α-quartz O<sub>2</sub>Si [P3<sub>2</sub>21], complex of magnesium at the silicon position and hafnium at the silicon position; r²SCAN (remark: the host may rearrange around Hf_Si–Mg_Si(0)); transition level above valence band (0/-1): 2.47 eV
H<sub>30</sub>Li<sub>6</sub>Mn<sub>5</sub>Nb<sub>4</sub> [I-4], double counting: fixed, bands: pbesol, kelvin: 600; PBEsol+DMFT at 600 K with a fixed double counting; magnetic ions' share of the states at the poorer edge of the gap by DMFT, taken as 0 if there is no gap or a wide band sets it: 0.00 %
melt-quenched amorphous S<sub>0.39</sub>As<sub>0.33</sub>Se<sub>0.28</sub>; r2SCAN+rVV10 (remark: a learned potential made the glass; its conductivities tend to be high); Cahill-Pohl minimum thermal conductivity at 300 K: 0.28 W/(m K); Cahill-Pohl minimum thermal conductivity at high temperature: 0.28 W/(m K); longitudinal speed of sound: 2.27 km/s; transverse speed of sound: 1.19 km/s
Ba2BiSbO6 [C2/m], 1 + 1 superlattice; r²SCAN; formation energy: -2.29 eV per atom
Ca<sub>2</sub>FeMgO<sub>6</sub> [C2/m]; HSE06; calculated gap of one spin: 2.94 eV
CeLaMo<sub>2</sub>O<sub>8</sub> [I-4]; r2SCAN+U; magnetic moment: 0.25 μB per atom
La2CuScTe5 [Cmc21]; r2SCAN+rVV10; electron density of states mass: 0.56 m_e; effective density of conduction states at 300 K: 1e+19 per cm³; distance to the next conduction band: 0.36 eV; hole mass: 0.47 m_e; hole density of states mass: 0.52 m_e; effective density of valence states at 300 K: 9.4e+18 per cm³
Ca<sub>2</sub>N<sub>2</sub>S [C2/c], +1.6% uniaxial strain along [010]; LDA; lowest optical phonon at the zone centre (negative if imaginary): 100.7 cm⁻¹
Ge-I, complex of a carbon substitutional and an aluminum substitutional; HSE06; binding energy (positive if they attract) (Al_Ge(-1) + C_Ge(0) → Al_Ge–C_Ge(-1)): 0.64 eV
Ge<sub>4</sub>IrPt<sub>2</sub> [C2/m]; r²SCAN; resistivity times mean free path along worst axis: 56.8 ×10⁻¹⁶ Ω m²
CoPt<sub>8</sub> [I4/mmm], +0.75% biaxial strain in the (001) plane; r²SCAN; density of states within about 0.2 eV of the Fermi level: 1.038 states/eV per atom; spin polarisation near the Fermi level: -17.40 %; largest spin moment on one atom: 2.348 μB; energy relative to the unstrained cell: 1.346 meV/atom; mean in-plane stress, positive in tension: 1.903 GPa
Ge<sub>2</sub>Ni<sub>2</sub>Zr [I4/mmm], (100) slab, 5.7 Å film; HSE06; work function: 4.44 eV
GeMgO<sub>3</sub> ilmenite, (10-11) slab, 4.1 Å film; TASK; surface electron affinity: 0.51 eV
A15 GaMo<sub>3</sub>; r²SCAN; interband ε2 (0.5 eV): 51; interband ε2 (0.75 eV): 66; interband ε2 (1 eV): 49; interband ε2 (1.25 eV): 44; interband ε2 (1.5 eV): 42; interband ε2 (2 eV): 32
Cl<sub>12</sub>KPu<sub>4</sub> [Im-3]; r2SCAN+U; field gradient Vzz (K): -0.07 ×10²¹ V/m²; field gradient's asymmetry (K): 0.07; quadrupole coupling size (K): 0.100 MHz; highest NQR line (K): 0.050 MHz; field gradient Vzz (Cl): 5.83 ×10²¹ V/m²; field gradient's asymmetry (Cl): 0.09
Br<sub>5</sub>Li<sub>3</sub>Tl<sub>2</sub> [C2/m]; r2SCAN+rVV10 shifted to the HSE06 gap; refractive index at long wavelengths: 1.99; electronic permittivity: 3.94; refractive index at 589 nm: 2.05; birefringence at long wavelengths: 0.036; birefringence at 589 nm: 0.042; Abbe number: 21
LaMn<sub>2</sub>Ni<sub>3</sub> [P6/mmm]; r²SCAN; mean Bader charge (La): 1.39 e; mean Bader charge (Mn): 0.28 e; mean Bader charge (Ni): -0.65 e
Cs<sub>2</sub>F<sub>3</sub>MnO<sub>4</sub>S [P2<sub>1</sub>/c]; r2SCAN+U; bulk over shear modulus: 2.35; longitudinal sound speed: 3.41 km/s; transverse sound speed: 1.78 km/s; mean sound speed: 1.99 km/s; Debye temperature: 225 K; minimum lattice thermal conductivity: 0.56 W/(m K)
C<sub>3</sub>Hf<sub>6</sub>N<sub>2</sub>O [C2/m]; r²SCAN; nearest neighbours (Hf–C): 2.23 Å; nearest neighbours (Hf–N): 2.29 Å; nearest neighbours (Hf–O): 2.36 Å
V2Co3Cu [Amm2]; PBEsol; formation energy: -0.06 eV per atom
Co<sub>3</sub>P<sub>2</sub>Sc [C2/m]; r²SCAN; plasma frequency: 2.03 eV; rms Fermi velocity: 2.41 ×10⁵ m/s; resistivity times mean free path: 29.9 ×10⁻¹⁶ Ω m²; lowest plasma frequency: 1.16 eV; highest plasma frequency: 2.39 eV; resistivity times mean free path along best axis: 21.0 ×10⁻¹⁶ Ω m²
Y2Pd4InAl [P-3m1]; r²SCAN; width of hyperbolic range: 0.00 eV; mean interband ε2 from 800 to 2500 nm: 28
Ba<sub>2</sub>Ge<sub>2</sub>OY<sub>2</sub> [I4/mmm], nitrogen at the oxygen position, 1 in 5; r²SCAN; calculated gap between filled and empty levels: 0.000 eV
MoP [Pnma]; LDA; formation energy: -0.69 eV per atom
SeTi [Pnma], -1.2% biaxial strain in the (001) plane; r²SCAN; reflectance at 589 nm: 47.78 %; refractive index at 589 nm: 2.886; extinction coefficient at 589 nm: 2.647; refractive index at 193 nm: 2.184; extinction coefficient at 193 nm: 2.155
Ni<sub>2</sub>Pd<sub>5</sub>Sb [I4/mmm], double counting: fixed, bands: r2scan, kelvin: 600; r2SCAN+DMFT at 600 K with a fixed double counting; magnetic ions' share of the states at the poorer edge of the gap by DMFT, taken as 0 if there is no gap or a wide band sets it: 0.00 %
AlCaPd<sub>3</sub> [Cm]; r²SCAN; resistivity times mean free path along worst axis: 26.7 ×10⁻¹⁶ Ω m²
MoTi<sub>2</sub> [C2/m]; r²SCAN; plasma frequency: 3.52 eV; rms Fermi velocity: 2.80 ×10⁵ m/s; resistivity times mean free path: 12.2 ×10⁻¹⁶ Ω m²; lowest plasma frequency: 3.30 eV; highest plasma frequency: 3.82 eV; resistivity times mean free path along best axis: 10.3 ×10⁻¹⁶ Ω m²
(C<sub>6</sub>H<sub>4</sub>O<sub>2</sub>)(C<sub>6</sub>I<sub>2</sub>F<sub>4</sub>) [P-1]; r2SCAN+rVV10; bulk over shear modulus: 2.39; longitudinal sound speed: 2.70 km/s; transverse sound speed: 1.40 km/s; mean sound speed: 1.56 km/s; Debye temperature: 196 K; minimum lattice thermal conductivity: 0.54 W/(m K)
Gd<sub>2</sub>Ge<sub>5</sub>Ir<sub>3</sub> [Ibam]; r²SCAN; plasma frequency: 2.28 eV; rms Fermi velocity: 3.29 ×10⁵ m/s; resistivity times mean free path: 34.8 ×10⁻¹⁶ Ω m²; lowest plasma frequency: 2.24 eV; highest plasma frequency: 2.35 eV; resistivity times mean free path along best axis: 32.0 ×10⁻¹⁶ Ω m²
F-43m SiC(110) on R-3m NaHF2(11-20); r2SCAN+rVV10 with HSE06 band edges; valence offset (film less substrate): 5.54 eV; conduction offset (film less substrate): -1.65 eV
Gd2(C3H2O6)3·6H2O [R32], (0001) surface, ending in 3 H over 3 H, 3 O and Gd; r2SCAN+rVV10; moment within spheres of topmost atoms (Gd): 6.90 μB